Calculated properties

Calculations on Al on Zr's site next to Cl on O's site in monoclinic ZrO2 in P21/c with hybrid DFT (HSE06) (remark: the host may rearrange around Al_Zr–Cl_O(+4); the host may rearrange around Al_Zr(+1); the host may rearrange around Cl_O(+3)) yield an E$_b$ (Fermi level at the host's own trapped hole's level, energy released on pairing) of 2.04 eV.
Calculations on CoSbTh in #216 with DFT (r2SCAN) yield a formation energy of -0.69 eV atom⁻¹.